We ran TPSSh on Li2RbPSe2S2 (space group Fmm2) (remark: doubtful: it includes the strain energy of another functional's geometry) and found that its mixing energy relative to Li₂RbPS₄ and Li₂RbPSe₄ in the I4̄2m structure is 3.990 meV per atom.